Computed values

Calculations on KRaLaWO₆ (F4̄3m) with r2SCAN yield a volume of the conventional unit cell of 642.4 Å³ and a number of atoms in the cell of 40.

Calculations on Nb₃TeAt₇ (P3m1) with r2SCAN+rVV10 yield a volume of the conventional unit cell of 378.4 Å³, a number of formula units Z of 1 and a volume per atom of 34.40 Å³.

With SevenNet-l3i5 (machine-learned potential), we obtain for La3NPSb (P21/m) a volume of the conventional unit cell (12 atoms) of 369.7 Å³ and a volume per atom of 30.81 Å³.

With r2SCAN+rVV10, we obtain for LiSi2BO6 (C2) a volume of the conventional unit cell (20 atoms) of 207.0 Å³ and a volume per atom of 10.35 Å³.

Calculations on fct CoPt with PBEsol yield a volume of the conventional unit cell (Z = 1) of 25.82 Å³ and a volume per atom of 12.91 Å³.

With r2SCAN, we obtain for KNi₂S₂ (I4/mmm) a volume of the conventional unit cell (10 atoms) of 180.6 Å³ and a volume per atom of 18.06 Å³.

With PBEsol, we obtain for CdSc₂O₄ (R3m) a volume of the conventional unit cell (hexagonal axes) of 558.0 Å³, a number of atoms in the cell of 42 and a volume per atom of 13.29 Å³.

With PBEsol, we obtain for Pt₂Ge₃ (P3̄m1) a volume of the conventional unit cell (Z = 1) of 87.85 Å³.